compound	symmetry	method	percentage of hole resistivity due to acoustic phonon scattering (rounded to the nearest 5%) [%]	hole transport relaxation time τ$_{h}$ [fs]	hole mobility along the highest-mobility axis (full matrix elements) [cm² V⁻¹ s⁻¹]	absolute value of the Seebeck coefficient S at p = 10¹⁸ cm⁻³ (p-type, same model) [uV/K]	hole density-of-states effective mass (HSE06 bands) [m_0]	hole weighted mobility μ$_{w}$ (mobility × DOS mass^(3/2)) [cm² V⁻¹ s⁻¹]
Be5Te4S	P21	PBEsol, with HSE06's band energies	15	140	650	350	0.50	160